compound & space group & system & functional & remark & ω_max(Γ) [1/cm] \\
\hline
HfRuNiZn & Pmmm & - & PET-OMat-S (machine-learned potential) & without LO-TO splitting & 235 \\
CaZn2P2 & P-3m1 & +4.5% uniaxial strain parallel to [11-20] & GGA-PBEsol & without LO-TO splitting & 298 \\
InSbS3 & P3m1 & - & MACE-MPA-0+D3(BJ) (machine-learned potential) & without LO-TO splitting & 312 \\
CsOsCl6 & R-3m & - & r2SCAN+rVV10 & has imaginary modes; without LO-TO splitting & 377 \\
Cd3Hg2Zn2Se7 & R3m & - & PET-OMat-S (machine-learned potential) & without LO-TO splitting & 207 \\
Ba2CuO3 & Immm & - & HSE03 & without LO-TO splitting & 461 \\
MgPdF6 & R-3 & - & r²SCAN & without LO-TO splitting & 607 \\
InAg2Sb & R-3m & - & GGA-PBEsol & without LO-TO splitting & 133 \\
Pb2SnSTe2 & P3m1 & -1.6% biaxial strain in the (0001) plane & LDA & without LO-TO splitting & 183 \\
LaPtSn & P-6m2 & (11-20) plane strained biaxially by -3.6% & HSE06 & without LO-TO splitting & 181 \\
Al4NPAs2 & Pm & - & GGA-PBEsol & without LO-TO splitting & 619 \\
As2Te5 & Fdd2 & - & GGA-PBEsol & without LO-TO splitting & 211 \\
Ca3Ce2ZrN6 & C2/m & - & r²SCAN & without LO-TO splitting & 548 \\
Mg4SnTe5 & I4/mmm & - & r²SCAN & without LO-TO splitting & 218 \\
MgZrCo & Cmcm & - & PET-OMat-S (machine-learned potential) & without LO-TO splitting & 271 \\
Mn3Si & Fm-3m & -2.4% uniaxial strain along [001] & r²SCAN & doubtful; without LO-TO splitting & 386 \\
C20H14N2S6 & P2_1/c & under 1.5 GPa & HSE06+D3(BJ) & without LO-TO splitting & 3235 \\
HgCd4STe4 & R3m & +1.6% biaxial strain in the (0001) plane, other dimensions held & MACE-MPA-0 (machine-learned potential) & without LO-TO splitting & 240 \\
hafnium monoboride & Cmcm & - & PET-OMAD-S (machine-learned potential) & without LO-TO splitting & 627 \\
YLuBi2 & P4/mmm & at the lattice parameters of YUBi2 & HSE06 & without LO-TO splitting & 129 \\
Hg3SiS2F6 & P-3m1 & - & r2SCAN+rVV10 & has imaginary modes; without LO-TO splitting & 709 \\
Sr3HfTi2O9 & P-3m1 & - & r²SCAN & without LO-TO splitting & 861 \\
ZrMn2S6 & P-3m1 & - & r2SCAN+rVV10 & without LO-TO splitting & 381 \\
Ge4PbC3 & P3m1 & at the lattice parameters of Ge4SnC3 & MACE-MPA-0 (machine-learned potential) & without LO-TO splitting & 625 \\
BeHgGe2P4 & I-4 & - & r²SCAN & without LO-TO splitting & 524 \\
PtSeTe & C2/m & - & GGA-PBEsol & without LO-TO splitting & 208 \\
Ga2SiS & I-42d & +1% uniaxial strain parallel to [100] & r2SCAN+D4 & without LO-TO splitting & 415 \\
C10H6O6 & C2/c & at 0.5 GPa & PET-OMAD-S+D3(BJ) (machine-learned potential) & without LO-TO splitting & 3203 \\
La2Ag2O5 & C2/m & -4.5% biaxial strain in the (100) plane, other dimensions held & r²SCAN & without LO-TO splitting & 663 \\
MnHfCl6 & R-3 & - & HSE06 & without LO-TO splitting & 344 \\
aluminum phosphate & C2 & - & r²SCAN & without LO-TO splitting & 1260 \\
Y3GeO7 & C222_1 & - & r²SCAN & without LO-TO splitting & 720 \\